First-principles data

1. langasite-type CTGS: DFT (PBE) volume of the unit cell (Z = 1) 293.2 Å³, volume per atom 12.75 Å³
2. Ga3Al2P2Bi3 [R3m, #160]: DFT (r2SCAN) volume of the unit cell (hexagonal axes, Z = 3) 811.2 Å³
3. VRe4C3 [P-6m2, #187]: DFT (r2SCAN) conventional cell volume 87.44 Å³, number of atoms in the cell 8
4. ordered In0.6Al0.4As [Cm, #8]: DFT (r2SCAN) cell volume (20 atoms) 520.9 Å³
5. SrMg2Pt [Cmcm, #63]: DFT (LDA) unit cell volume 372.2 Å³, number of atoms in the cell 16
6. iron pyrite (FeS2): PET-OMat-S (machine-learned potential) unit cell volume (Z = 4) 156.4 Å³
7. CdMn2O4 [I41/a]: DFT (r2SCAN) conventional cell volume 331.5 Å³, number of atoms in the cell 28
8. ordered CdSnSb0.5P1.5 [C2, #5]: r2SCAN+rVV10 unit cell volume 436.2 Å³, number of atoms in the cell 16
9. Tl2Rh2SnO6 [C2/m, #12]: DFT (r2SCAN) unit cell volume (Z = 2) 328.5 Å³, volume per atom 14.93 Å³
10. Co2NiCdN [P4/mmm, #123]: PET-OMat-S (machine-learned potential) unit cell volume (5 atoms) 57.33 Å³
11. In3BP2As2 [Cmm2, #35]: hybrid DFT (HSE06) volume of the unit cell 362.2 Å³, number of atoms in the cell 16
12. La4YON4 [C2/m, #12]: r2SCAN+rVV10 unit cell volume 346.6 Å³, number of atoms in the cell 20, volume per atom 17.33 Å³
13. Na2AgF4 [P2_1/c, #14]: DFT (r2SCAN) volume of the conventional unit cell (Z = 2) 188.2 Å³
14. Cd6Te3S2Se [Cm]: Stillinger-Weber (force field) cell volume V (Z = 2) 710.6 Å³
15. Sc3Rh2Pt [P4/mmm, #123]: r2SCAN+SOC unit cell volume (6 atoms) 101.6 Å³, volume per atom 16.94 Å³
16. RuAl2 [Cmcm]: DFT (LDA) volume of the conventional unit cell 160.9 Å³, number of formula units Z 4
17. ordered Na0.5Li0.5AlO2 [C2/m, #12]: DFT (PBEsol) cell volume 141.9 Å³, number of atoms in the cell 16
18. C14 HfAl2 [P6_3/mmc, #194]: vdW-DF3-opt2 unit cell volume 204.6 Å³, number of formula units Z 4
19. BaRh2GaAs [I4mm, #107]: r2SCAN-L cell volume 214.7 Å³, number of atoms in the cell 10
20. Ca2PdH4 [Imm2, #44]: DFT (r2SCAN) conventional cell volume (14 atoms) 189.6 Å³
21. Ag2CuMg [Pmm2, #25]: DFT (PBEsol) volume of the unit cell 63.09 Å³, number of formula units Z 1
22. V3Ga2 [P4/mbm, #127]: DFT (PBE) unit cell volume 143.0 Å³, number of formula units Z 2
23. RuCuSn [P4/nmm]: PET-MAD-S 1.6 (machine-learned potential) unit cell volume 92.14 Å³, number of atoms in the cell 6
24. Mg2ZnSi [Amm2]: DFT (r2SCAN) cell volume V 149.7 Å³, number of atoms in the cell 8
25. NiAlBO4 [Imma, #74]: r2SCAN+U volume of the unit cell (28 atoms) 219.5 Å³
26. KYS2 [R-3m, #166]: SevenNet-0 (machine-learned potential) unit-cell volume (hexagonal axes, Z = 3) 316.4 Å³
27. PaURu2 [F-43m, #216]: DFT (PBE) unit-cell volume 285.3 Å³, number of formula units Z 4, volume per atom 17.83 Å³
28. LiMgPtPb [F-43m, #216]: hybrid DFT (HSE06) unit cell volume (Z = 4) 284.8 Å³
29. B2SbAs [Cm, #8]: DFT (PBEsol) cell volume V 377.2 Å³, number of atoms in the cell 24, volume per atom 15.71 Å³
30. UPd2Ge2 [I4/mmm, #139]: DFT (r2SCAN) (remark: not the ground state; doubtful) unit-cell volume (Z = 2) 185.3 Å³
31. Mg2ZrMnN4 [P2/m, #10]: DFT (PBEsol) volume of the unit cell 81.42 Å³, number of formula units Z 1
32. La3HgO [Pm-3m, #221]: MACE-MPA-0 (machine-learned potential) cell volume V 127.3 Å³, number of atoms in the cell 5